DFT results

perovskite-type Rh3YB [Pm-3m] | PET-OMat-S (machine-learned potential) | unit cell volume 73.95 Å³ | number of atoms in the cell 5
PaPdKS3 [Cmcm] | r²SCAN | unit cell volume (24 atoms) 570.0 Å³ | volume per atom 23.75 Å³
Co3YB2 [P6/mmm] | B3LYP | unit cell volume (Z = 1) 66.90 Å³
HfScZn2 [Fm-3m] | PET-OMAD-S (machine-learned potential) | unit cell volume 281.8 Å³ | number of atoms in the cell 16
AuCaAs [P63mc] | GGA-PBEsol | unit cell volume (6 atoms) 130.3 Å³ | volume per atom 21.71 Å³
Cs2BrClF12 [R-3] | DFT-LDA | unit cell volume (hexagonal axes, Z = 3) 699.6 Å³
Mg2GaO4 [I4/mmm] | GGA-PBEsol | unit cell volume 150.9 Å³ | number of atoms in the cell 14
Ag8VTi5 [Cmmm] | r²SCAN (remark: not the ground state; doubtful) | unit cell volume 472.3 Å³ | number of atoms in the cell 28 | volume per atom 16.87 Å³
double perovskite MoZnBa2O6 | GGA-PBEsol | unit cell volume 524.6 Å³ | number of atoms in the cell 40
ZnC4H4S4 [C2] | GGA-PBEsol | unit cell volume 423.6 Å³ | number of atoms in the cell 26
TiScMg [I4mm] | GGA-PBEsol | unit cell volume (Z = 2) 123.1 Å³
ScSe [P-6m2] | MS-PBEl | unit cell volume (2 atoms) 42.01 Å³ | volume per atom 21.00 Å³
Ba2Cd3Bi4 [Cmce] | r2SCAN+rVV10 | unit cell volume 1133 Å³ | number of formula units Z 4
Mg2BaP2 [P-3m1] | PBE+D3(BJ) | unit cell volume (Z = 1) 123.9 Å³
Zr2N2S [Immm] | SevenNet-l3i5 (machine-learned potential) | unit cell volume (10 atoms) 175.0 Å³
TaLa3O7 [C2221] | HSE | unit cell volume (Z = 4) 670.6 Å³
CdHg2SeS2 [Cmc21] | r2SCAN+rVV10 | unit cell volume 636.0 Å³ | number of atoms in the cell 24
GaIn3Te4 [Cm] | MACE-MPA-0+D3(BJ) (machine-learned potential) | unit cell volume (16 atoms) 541.4 Å³ | volume per atom 33.84 Å³
Al3Ga2Zr [P-4m2] | HSE | unit cell volume 108.8 Å³ | number of formula units Z 1
Cd2Mn3Tm [P6/mmm] | GGA-PBE | unit cell volume 339.7 Å³ | number of atoms in the cell 18
SnAu2MgSe4 [C2/m] | GGA-PBEsol | unit cell volume 362.0 Å³ | number of atoms in the cell 16
In2Na2S3Te [C2] | HSE | unit cell volume 463.5 Å³ | number of formula units Z 2
Ce3NpO8 [R-3m] | r²SCAN | unit cell volume (hexagonal axes, 36 atoms) 481.3 Å³
Mo2WN3 [P63/mmc] | GGA-PBE | unit cell volume 121.0 Å³ | number of atoms in the cell 12
YNiGe [Pnma] | GGA-PBE | unit cell volume 213.5 Å³ | number of formula units Z 4 | volume per atom 17.79 Å³
Pb2Ru3Se2 [R-3m] | AM05 | unit cell volume (hexagonal axes, Z = 3) 397.6 Å³ | volume per atom 18.93 Å³
Al4S4TeSe [Imm2] | DFT-LDA | unit cell volume 471.0 Å³ | number of formula units Z 2
SnPdPu [P63/mmc] | r²SCAN | unit cell volume 128.5 Å³ | number of formula units Z 2
AlGaMg6 [P4/mmm] | OFR2 | unit cell volume 158.9 Å³ | number of formula units Z 1
Bi2Te5 [C2/m] | r2SCAN+D3(BJ) | unit cell volume 525.4 Å³ | number of formula units Z 2
Ru2Ti2Si [C2/m] | r²SCAN | unit cell volume (Z = 30) 2138 Å³
SrAl2O4 [P63] | r²SCAN | unit cell volume (42 atoms) 577.1 Å³